Simulation summary

Task: estimate the HSE06 hybrid DFT result for RaSrBiAt (R3m).
Answer: calculated energy gap 1.19 eV

Task: estimate the r2SCAN meta-GGA result for Lu6In2S7O5 (P1).
Answer: calculated energy gap 2.69 eV